CaAgTe2 in P4/mmm by WC -> density of states within about 0.2 eV of the Fermi level 0.487 states/eV per atom, mean Fermi velocity 5.329 10⁵ m/s
tetragonal ZrSiO4 in I41/amd, no. 141, Y_Zr-H_i by DFT-HSE06 (remark: shallow levels aren't counted) -> highest stable charge 0 e, lowest stable charge -2 e
rhombohedral Ba7Zr(BO3)6 in R-3, no. 148, La_Ba, site 3a at 0 0 0 by r2SCAN with HSE06 band edges (remark: further charges may be stable) -> emission width at 300 K (hole capture at charge 0) 0.75 eV
CdVO3F in P21/m by DFT-r2SCAN -> mean Bader basin volume (Cd) 14.2 Å³, mean Bader basin volume (V) 6.5 Å³, mean Bader basin volume (O) 13.4 Å³, mean Bader basin volume (F) 13.3 Å³